crystal & space group & measured & theory & remark & enthalpy of formation [eV/atom] \\
\hline
Li$_4$ZnSeO$_6$ & C2 & - & DFT-r2SCAN & - & -1.69 \\
LiZn$_2$InO$_4$ & R$\bar{3}$m & - & DFT-r2SCAN & - & -1.76 \\
cesium borohydride & F$\bar{4}$3m & CsBH4 (Fm-3m): formation enthalpy = -0.456 eV/atom (298 K) & DFT-HSE06 & - & -0.43 \\
Ti$_6$Al$_2$C & Fm$\bar{3}$m & - & DFT-r2SCAN & doubtful: it includes the strain energy of another functional's geometry & -0.47 \\
In3Al2As5 & I-4m2 & - & DFT-PBEsol & - & -0.28 \\
InGa2AlN2P2 & Pm & - & PET-OMAD-S (machine-learned potential) & - & -0.31 \\
Ca$_6$BeTh$_6$F$_{30}$ & R$\bar{3}$ & - & r2SCAN+rVV10 & - & -4.11 \\
FeSeS & P2$_1$3 & - & DFT-r2SCAN & - & -0.37 \\